First-principles data

Crystal & Space group & Theory & Result \\
\hline
Zr36Ge17SbN18 & P-6m2 & r2SCAN meta-GGA & volume of the unit cell (Z = 1) 1148 Å³; volume per atom 15.94 Å³ \\
In5SnAs3Te & P1 & PET-OMat-S (machine-learned potential) & unit cell volume 327.5 Å³; number of atoms in the cell 10 \\
Ba3 Ir1 N3 & P6$_{3}$/m & r2SCAN+rVV10 & unit cell volume (Z = 2) 313.3 Å³ \\
Pd1 Ti5 & P4/mmm & r2SCAN meta-GGA & unit cell volume (Z = 1) 100.2 Å³ \\
Li2 Mo3 Ni2 O12 & P$\bar{1}$ & r2SCAN+U & unit-cell volume (Z = 2) 504.3 Å³; volume per atom 13.27 Å³ \\
Co3 Mn1 & P4/mmm & r2SCAN meta-GGA & cell volume V (Z = 1) 46.36 Å³; volume per atom 11.59 Å³ \\
BaMnSbSe4 & Pnnm & r2SCAN meta-GGA & unit cell volume (28 atoms) 917.3 Å³ \\
Na4Al3Si3O12I & P-43n & r2SCAN meta-GGA & volume of the unit cell (46 atoms) 730.9 Å³ \\
C2 Ca1 O6 Sn1 & P$\bar{1}$ & r2SCAN meta-GGA & cell volume (Z = 2) 263.8 Å³ \\
Ni & Fm$\bar{3}$m & MACE-MPA-0 (machine-learned potential) & cell volume (4 atoms) 43.66 Å³ \\
Au5 Sr7 & C2/m & r2SCAN meta-GGA & cell volume V (24 atoms) 839.8 Å³ \\
rock-salt SrO & Fm$\bar{3}$m & PET-OMat-S (machine-learned potential) & unit cell volume 140.9 Å³; number of formula units Z 4 \\
YTi2 & R-3m & r2SCAN meta-GGA & unit-cell volume (hexagonal axes, Z = 3) 194.8 Å³ \\
Cu1 La1 Mg1 & P$\bar{6}$2m & HSEsol+SOC & unit-cell volume 219.6 Å³; number of formula units Z 3 \\
Ga1 In1 Zr6 & Pm$\bar{3}$ & SevenNet-l3i5 (machine-learned potential) & unit cell volume 174.7 Å³; number of formula units Z 1 \\
F1 La1 O3 Se1 & P$\bar{1}$ & HSE06 hybrid DFT & unit-cell volume (Z = 2) 235.5 Å³; volume per atom 19.62 Å³ \\
Eu2GeS4 & P21/m & r2SCAN meta-GGA & volume of the unit cell 341.3 Å³; number of formula units Z 2; volume per atom 24.38 Å³ \\
As1 Bi1 S1 Te2 & P2/m & DFT-LDA & cell volume V 275.9 Å³; number of formula units Z 2 \\
NbSBr & R3m & r2SCAN meta-GGA & conventional cell volume (hexagonal axes, Z = 12) 823.3 Å³ \\
Lu2CN2O2 & P63/mmc & r2SCAN meta-GGA & conventional cell volume (Z = 2) 184.6 Å³; volume per atom 13.19 Å³ \\
Ba1 N1 O2 Ta1 & P4/mmm & SCAN & volume of the unit cell 68.93 Å³; number of formula units Z 1 \\
Cu1 Ga1 Hg2 S4 & I$\bar{4}$2m & GGA-PBEsol & cell volume V (16 atoms) 345.0 Å³ \\
C$_{3}$H$_{3}$S$_{2}$I & P$\bar{1}$ & r2SCAN+D4 & unit cell volume (18 atoms) 317.3 Å³ \\
Ga1 In1 P2 & P3m1 & GGA-PBE & volume of the unit cell 94.44 Å³; number of atoms in the cell 4 \\